DFT results

compound  space group  system  method  remark  result  observed
FePd4Cu4  I4/mmm  -  r2SCAN meta-GGA  -  450 nm reflectance 61 %; 550 nm reflectance 65 %; 633 nm reflectance 67 %; 650 nm reflectance 67 %  -
GeO8Sn3  Immm, No. 71  vacancy on the O sublattice, Wyckoff 8m, x = 0.27, y = 0, z = 0.19, optimal growth conditions for forming this defect  r²SCAN with HSE06 band edges  -  E_form (EF at midgap) -0.33 eV  -
CoIn4  Pm-3m, No. 221  -  PET-OMat-S (machine-learned potential)  -  K0 52 GPa  -
YBi7Ti6O24  P1  -  r2SCAN meta-GGA  -  effective mass of electrons along the crystallographic b axis 0.87 m0; a-axis electron effective mass 0.92 m0  -
kesterite AgCuSe4SnZn  -  temperature: 300, mass of: Ag, mass: 63.5  Boltzmann equation in r²SCAN, with Ag's mass set to 63.5  -  off-diagonal share of the phonon thermal conductivity at 300 K from r2SCAN Boltzmann transport with one atomic species assigned a different mass 4.59 %; r2SCAN BTE 4ph share of heat-carrying phonon scattering at T = 300 K with mass substitution on one element 25.2 %; mean free path above which phonons carry half of the heat at 300 K (Boltzmann transport equation, r²SCAN, altered mass for one element) 104.6 nm; κL along a at 300 K (BTE, r2SCAN, one element's mass modified) 2.61 W m⁻¹ K⁻¹; b-axis lattice thermal conductivity at 300 K (BTE, r2SCAN) with the atomic mass of one element changed 2.61 W m⁻¹ K⁻¹; κph ∥ c (300 K, phonon BTE, DFT-r2SCAN, modified mass for one element) 2.57 W m⁻¹ K⁻¹  -
CdO4Sn3  P21/m, No. 11  F-for-O substitution (site 1 of 4), 1 of 16 replaced  r²SCAN+D3(BJ)  -  unit-cell edge length a 7.788 Å; lattice constant b 3.696 Å; unit-cell parameter c 9.525 Å; average distance from the dopant site to its 4 nearest neighbors 2.406 Å; relative change in volume per atom -1.257 %  -
Hf2Ir5Pt  Pbam, No. 55  neutral vacancy on the Ir sublattice (site 3 of 3), cell size N_atoms = 32  DFT (PBEsol)  -  electronic density of states near the Fermi level (within about 0.4 eV) 0.670 states/eV per atom  -
amorphous Y0.4O0.6  -  Ag at an interstitial site, mean of the individual site values  HSE06 hybrid DFT  this method failed its lab check; a learned potential made the glass  effective correlation energy U_eff at q = +2 0.26 eV; effective correlation energy U_eff at q = +1 2.80 eV; effective correlation energy U_eff at q = 0 -0.45 eV  -
4H-structured SiC(10−10)/Al(111) interface  -  -  r²SCAN+rVV10 with HSE06 band edges  -  ΦBn 1.66 eV  Al on SiC: Schottky barrier for electrons = 1.3 eV (300 K, n-type; average where reported values spread)
Cm2Ta2O7Cl2  C2/m, No. 12  -  r²SCAN shifted to the HSE06 gap  -  optical absorption edge at 1 μm⁻¹ (direct transitions only) 4.73 eV; computed blueshift of the absorption onset from the bandgap 0.26 eV; optical absorption edge at 10 μm⁻¹ (direct transitions only) 5.42 eV; direct absorption coefficient at 589 nm 0.00 per μm; photovoltaic efficiency limit of a 0.5 μm film from direct optical transitions 0.0 %  -
BiO4Y  C2/c, No. 15  -  r2SCAN meta-GGA  -  position of the strongest infrared absorption band 369 cm⁻¹; highest infrared intensity among the vibrational modes 791 km/mol; sum of IR intensities 4634 km/mol; highest polar LO phonon frequency 651 cm⁻¹  -
N4YZr4  I4/m, No. 87  -  r2SCAN meta-GGA  -  average Y Bader charge 1.48 e; average Zr Bader charge 1.63 e; average N Bader charge -1.99 e  -
NaVO2F2  P21  F on O's site, site 2a at 0.41 0.51 0.86, in the growth that favours it most  r²SCAN with HSE06 band edges  further charges may be stable; Its formation energy is below zero at every Fermi level, so either the crystal takes up this defect in bulk, or a competing phase that would limit it isn't listed  charge-state +1 formation energy (EF at the VB maximum) -2.87 eV  -
(100) GeLaORh surface  P4/nmm, No. 129  8.2 Å thick  MACE-MPA-0 (machine-learned potential)  -  surface energy per unit area 1.21 J m⁻²  -
Sc2HfCo3  P-3m1  -  r2SCAN meta-GGA  -  DOS at the Fermi level 0.37 per eV per atom  -
CaCuScTe3  P21/m, No. 11  p-type transport  HSE06 + spin-orbit coupling  -  S at carrier concentration 1e+18 cm⁻³ and T = 300 K 416 μV K⁻¹; S at carrier concentration 1e+19 cm⁻³ and T = 300 K 228 μV K⁻¹; S at carrier concentration 1e+20 cm⁻³ and T = 300 K 99 μV K⁻¹  -
B2Co3Zn2  Cmmm, No. 65  antiferromagnetic order between adjacent (100) planes  DFT (PBEsol)  -  electronic density of states near the Fermi level (within about 0.4 eV) 0.756 states/eV per atom; maximum spin magnetic moment on a single atom 0.871 μ_B; E − E(FM start) 0.64 meV per Co atom  -
BiRbSe2  R-3m, No. 166  -  r²SCAN+rVV10  -  distance to the convex hull 0.0 meV/atom; atomisation energy per atom 3.11 eV per atom; mass density 5.94 g/cm³; E_form (SOC) -0.840 eV per atom  -
MnSe3Y  Pnma, No. 62  -  HSE06 hybrid DFT  -  computed band-gap energy 0.00 eV  -
Ba2Sc2O5  P4/mmm  -  DFT (PBEsol)  -  wavenumber of the lowest-lying optical phonon at the Brillouin zone centre (negative if imaginary) 68.13 cm⁻¹; average ε∞ 4.564; directionally averaged long-wavelength refractive index 2.136  -
Mn2NbO8Zr  Cmmm, No. 65  -  r²SCAN+U  -  Mn 3d PDOS at EF (states/eV/Mn atom) 0.43; Zr 4d PDOS at EF (states/eV/Zr atom) 0.056; Nb 4d PDOS at EF (states/eV/Nb atom) 0.098; O 2p PDOS at EF (states/eV/O atom) 0.085  -
barium molybdate(VI)  P21/m, No. 11  -  r2SCAN meta-GGA  -  average Ba Bader charge 1.68 e; average Mo Bader charge 2.69 e; average O Bader charge -1.09 e  -
ZB indium monophosphide  -  complex of a N-for-P substitution and a Zn-for-In substitution  HSE06 hybrid DFT  -  binding energy for N_P^{×} + Zn_In′ -> (N_P-Zn_In)′ (isolated defects minus complex) -0.07 eV  -
AuSe2Y  Pmn21, No. 31  -  r²SCAN + spin-orbit coupling  -  r2SCAN band gap with spin-orbit coupling 1.33 eV  -